Calculated properties

VMn2 (I4/mmm) / hybrid DFT (HSE06) / cell volume (Z = 2): 67.11 Å³
ZrScP₂ (R-3m) / SG4 / volume of the conventional unit cell (hexagonal axes): 214.5 Å³ / number of formula units Z: 3